## AuPb2 crystal
r²SCAN results
volume change relative to the constituent elements: -1.48 %
ΔfH: -23.61 kJ/mol
energy relative to the lowest-energy decomposition products: -5.52 kJ/mol
E: 33.100 GPa
incompressibility: 63.1 GPa
G: 11.7 GPa

## Pt-substituted PdSn3 (4 of 8 Pd sites)
r²SCAN results
volume change relative to the constituent elements: -6.27 %
ΔfH: -0.324 eV/atom
energy relative to the lowest-energy decomposition products: 0.033 eV/atom

## Zn-substituted Co3Sn2 (4 of 8 Sn sites)
r²SCAN results
remark: it fails the test of stability
volume change relative to the constituent elements: -4.74 %
ΔfH: 0.0778 eV/atom
energy relative to the lowest-energy decomposition products: 0.099 eV/atom

## Bi-substituted Cu9In4 (3 of 16 In sites)
r²SCAN results
remark: it fails the test of stability
volume change relative to the constituent elements: -9.41 %
ΔfH: 0.0438 eV/atom
energy relative to the lowest-energy decomposition products: 0.076 eV/atom

## Zn-substituted Au5Sn (10 of 20 Au sites)
r²SCAN results
remark: it fails the test of stability
volume change relative to the constituent elements: 2.71 %
ΔfH: -0.130 eV/atom
energy relative to the lowest-energy decomposition products: 0.072 eV/atom

## Cu9Ga4 crystal
r²SCAN results
volume change relative to the constituent elements: -9.95 %
ΔfH: -147 kJ/mol
energy relative to the lowest-energy decomposition products: -103 kJ/mol
E: 185 GPa
incompressibility: 143 GPa
G: 72 GPa

## Ni2In3
r²SCAN results
volume change relative to the constituent elements: -11.9 %
ΔfH: -107.5 kJ/mol
energy relative to the lowest-energy decomposition products: -10.0 kJ/mol
E: 143 GPa
incompressibility: 109 GPa
G: 56 GPa

## Pd3In7:Ni,Sn (2 Ni_Pd per 6 Pd sites, 1 Sn_In per 14 In sites)
r²SCAN results
volume change relative to the constituent elements: -7.78 %
ΔfH: -0.3712 eV/atom
energy relative to the lowest-energy decomposition products: -0.0019 eV/atom

## Cu10Sn3 crystal
r²SCAN results
volume change relative to the constituent elements: -8.57 %
ΔfH: 2.46 kJ/mol
energy relative to the lowest-energy decomposition products: 32 kJ/mol

## Ag-substituted Ni2In3 (2 of 8 Ni sites)
r²SCAN results
volume change relative to the constituent elements: -9.48 %
ΔfH: -0.160 eV/atom
energy relative to the lowest-energy decomposition products: 0.023 eV/atom

## Ag3Sn:Pt,Ga (2 Pt_Ag per 18 Ag sites, 1 Ga_Sn per 6 Sn sites)
r²SCAN results
remark: it fails the test of stability
volume change relative to the constituent elements: -5.30 %
ΔfH: -0.0639 eV/atom
energy relative to the lowest-energy decomposition products: 0.078 eV/atom

## CoSb crystal
r²SCAN results
volume change relative to the constituent elements: -17.4 %
ΔfH: -8.00 kJ/mol
energy relative to the lowest-energy decomposition products: 11.2 kJ/mol
E: 147 GPa
incompressibility: 100 GPa
G: 59 GPa

## Au10In3 with Sb on 1 of 6 In sites
r²SCAN results
volume change relative to the constituent elements: -6.62 %
ΔfH: -0.0937 eV/atom
energy relative to the lowest-energy decomposition products: 0.020 eV/atom

## NiAl with Fe on 2 of 10 Ni sites and Zn on 2 of 10 Al sites
r²SCAN results
remark: it fails the test of stability
volume change relative to the constituent elements: -10.9 %
ΔfH: -0.492 eV/atom
energy relative to the lowest-energy decomposition products: 0.055 eV/atom

## AuSn2 with Pt on 3 of 8 Au sites and Al on 5 of 16 Sn sites
r²SCAN results
remark: it fails the test of stability
volume change relative to the constituent elements: 1.68 %
ΔfH: -0.2965 eV/atom
energy relative to the lowest-energy decomposition products: 0.1588 eV/atom

## Ni3Al with Sb on 2 of 5 Al sites
r²SCAN results
volume change relative to the constituent elements: -13.7 %
ΔfH: -0.296 eV/atom
energy relative to the lowest-energy decomposition products: 0.0094 eV/atom